Computed values

orthorhombic FeBrCl (Cmc2_1) / r²SCAN+U+rVV10 / calculated least direct gap 2.68 eV
triclinic CaMoO3 (P-1) / HSE06 hybrid DFT / calculated least direct gap 1.39 eV
NaCdVO4 (Cmcm) / r2SCAN meta-GGA / calculated least direct gap 3.56 eV
anti-K2NiF4-type Ca4P2O / r2SCAN meta-GGA / calculated least direct gap 1.86 eV